With r2SCAN meta-GGA, we obtain for Cd3BeS4 (Pmn21) a unit cell volume of 353.1 Å³ and a number of formula units Z of 2.
Calculations on AgAsSe (Pnma, No. 62) with r²SCAN+rVV10 yield a cell volume V (12 atoms) of 301.1 Å³.
Calculations on HfZrSi<sub>2</sub>As<sub>2</sub> (P4mm, No. 99) with r2SCAN meta-GGA yield a volume of the unit cell of 107.4 Å³ and a number of formula units Z of 1.
Calculations on ScTa<sub>2</sub>C<sub>3</sub> (I4/mmm, No. 139) with DFT (PBEsol) yield a conventional cell volume of 133.9 Å³ and a number of formula units Z of 2.
With DFT-LDA, we obtain for Cd<sub>3</sub>In<sub>2</sub>SnO<sub>8</sub> (Cm, No. 8) a volume of the conventional unit cell of 387.6 Å³, a number of formula units Z of 2 and a volume per atom of 13.84 Å³.
With r2SCAN meta-GGA, we obtain for RbNaCd<sub>3</sub>O<sub>4</sub> (Cm, No. 8) a volume of the conventional unit cell (Z = 2) of 306.5 Å³.
Calculations on SrNiGe (Pnma, No. 62) with r2SCAN meta-GGA yield a unit cell volume (Z = 4) of 270.2 Å³.
With MACE-MPA-0 (machine-learned potential), we obtain for AgCu<sub>2</sub>MnSe<sub>4</sub> (Fmm2, No. 42) a unit-cell volume (32 atoms) of 737.5 Å³.
Calculations on CsInTe<sub>2</sub> (C2/c, No. 15) with optB86b-vdW yield a volume of the unit cell (Z = 16) of 2751 Å³.
Calculations on V2WMoS8 (P3m1) with PBE+D3(BJ) yield a unit cell volume of 203.2 Å³ and a number of formula units Z of 1.
With r2SCAN meta-GGA, we obtain for Pb<sub>2</sub>MnO<sub>3</sub> (P-3m1, No. 164) a volume of the unit cell (6 atoms) of 88.46 Å³.
With HISS, we obtain for TiVSi (P4/nmm, No. 129) a unit cell volume (Z = 2) of 84.20 Å³.
With DFT (PBE), we obtain for tin dioxide (SnO<sub>2</sub>) (P6<sub>2</sub>22, No. 180) a unit-cell volume (Z = 3) of 210.5 Å³.
Calculations on lanthanum vanadate (LaVO<sub>4</sub>) (I4<sub>1</sub>/a, No. 88) with r2SCAN meta-GGA yield a volume of the conventional unit cell of 323.0 Å³ and a number of formula units Z of 4.
With r²SCAN+rVV10, we obtain for Co<sub>2</sub>Sn<sub>3</sub>Pb (Fmm2, No. 42) a cell volume V (24 atoms) of 441.7 Å³.
Calculations on InTlNSb (P3m1) with DFT (PBEsol) yield a cell volume of 92.31 Å³ and a number of atoms in the cell of 4.
With r2SCAN meta-GGA, we obtain for Na<sub>4</sub>TeO<sub>5</sub> (P-1, No. 2) a unit cell volume of 242.6 Å³ and a number of formula units Z of 2.
Calculations on Mn<sub>3</sub>IrSi (P2<sub>1</sub>2<sub>1</sub>2<sub>1</sub>, No. 19) with DFT (PBE) yield a unit cell volume of 265.8 Å³ and a number of formula units Z of 4.
With r2SCAN meta-GGA, we obtain for cadmium metastannate (CdSnO<sub>3</sub>) (R-3c, No. 167) a unit-cell volume (hexagonal axes) of 369.2 Å³, a number of atoms in the cell of 30 and a volume per atom of 12.31 Å³.
Calculations on TiPdNi<sub>2</sub>Ge<sub>2</sub> (P4mm, No. 99) with SevenNet-0 (machine-learned potential) yield a unit cell volume of 83.91 Å³ and a number of atoms in the cell of 6.
Calculations on Tl<sub>2</sub>AgAsS<sub>4</sub> (Fddd, No. 70) with r²SCAN+rVV10 yield a volume of the unit cell of 1661 Å³, a number of atoms in the cell of 64 and a volume per atom of 25.95 Å³.
Calculations on Rb<sub>2</sub>SrPbCl<sub>6</sub> (P2<sub>1</sub>/c, No. 14) with r²SCAN+rVV10 yield a unit-cell volume of 650.6 Å³ and a number of formula units Z of 2.
Calculations on LuPt<sub>2</sub>In (Imm2, No. 44) with r2SCAN meta-GGA yield a unit cell volume of 446.2 Å³ and a number of formula units Z of 6.
With PET-OMat-S (machine-learned potential), we obtain for Ge<sub>5</sub>HfN<sub>8</sub> (Pm, No. 6) a cell volume V of 188.4 Å³ and a number of formula units Z of 1.